DFT results

Q: What does r²SCAN+rVV10 give for BeO [P63/mmc]?
A: The cell volume is 32.36 Å³ and the number of atoms in the cell is 4.

Task: estimate the DFT-PBEsol result for Bi3Sb [R3m].
Answer: cell volume (hexagonal axes) 400.1 Å³ and number of atoms in the cell 12